Calculated properties

At the r2SCAN level, Nb4Se3S3 (P-1) (2 + 2 superlattice) shows an average distance between S and its 3 nearest neighbours of 2.475 Å.